Simulation summary

Calculations on KPbRhO4 in Imma with DFT-r2SCAN yield a m_e* of 0.64 m_e.
With HSE06, on optB86b-vdW's cells, we obtain for Zn₆In₃GaAl₂S₁₅ in P31m a HSE06 energy gap variation ΔE_g upon 1% in-plane stretching of -87 meV.
With DFT-r2SCAN, we obtain for La5IrGe2 in Pbam a net spin moment of 0.10 μ_B/atom.
Calculations on Ba7Ti(BO3)6 in R-3 with DFT-r2SCAN yield a root-mean-square displacement of oxygen along the c axis at 298 K of 0.102 Å and an O RMS displacement ⊥ c at 298 K of 0.110 Å.